Computed values

HSE06, on the structure from r²SCAN+rVV10, of the electrons alone, at long wavelengths predicts that orthorhombic BiScSe3 (No. 62) has a birefringence Δn calculated with HSE06 of 0.252 and an index of refraction calculated with HSE06 of 3.037.